First-principles data

Co2Al9 (#14), calculated at 600 K by DFT (r2SCAN) → frequency below which heat is carried (50%) 78 cm-1, frequency below which heat is carried (90%) 190 cm-1
ferroelectric LN (#161), calculated at 300 K by DFT (r2SCAN) → frequency below which heat is carried (50%) 90 cm-1, frequency below which heat is carried (90%) 235 cm-1
ReBr3 (R-3m), at 300 K by r2SCAN+rVV10 → frequency below which heat is carried (50%) 18 cm-1, frequency below which heat is carried (90%) 52 cm-1
CaLa2ZrO6 (#146), calculated at 600 K by DFT (r2SCAN) → frequency below which heat is carried (50%) 46 cm-1, frequency below which heat is carried (90%) 94 cm-1
PbAs2O6 (#162), calculated at 300 K by DFT (r2SCAN) → frequency below which heat is carried (50%) 129 cm-1, frequency below which heat is carried (90%) 357 cm-1
K2Na2CeO4 (#12), calculated at 600 K by DFT (r2SCAN) → frequency below which heat is carried (50%) 50 cm-1, frequency below which heat is carried (90%) 189 cm-1
RbYTe2 (#194), calculated at 600 K by r2SCAN+rVV10 → frequency below which heat is carried (50%) 47 cm-1, frequency below which heat is carried (90%) 95 cm-1
Mg2FeO4 (#65), calculated at 600 K by r2SCAN+U → frequency below which heat is carried (50%) 166 cm-1, frequency below which heat is carried (90%) 404 cm-1
SrAg2P4O12 (P4/nbm), at 300 K by DFT (r2SCAN) → frequency below which heat is carried (50%) 70 cm-1, frequency below which heat is carried (90%) 489 cm-1
Zr2Ru3Sb2 (R3m), at 300 K by DFT (r2SCAN) → frequency below which heat is carried (50%) 89 cm-1, frequency below which heat is carried (90%) 170 cm-1
Ag2CdSiTe4 (#121), calculated at 300 K by r2SCAN+rVV10 → frequency below which heat is carried (50%) 22 cm-1, frequency below which heat is carried (90%) 81 cm-1
Y2O3 (yttrium(III) oxide) (#167), calculated at 600 K by DFT (r2SCAN) → frequency below which heat is carried (50%) 71 cm-1, frequency below which heat is carried (90%) 191 cm-1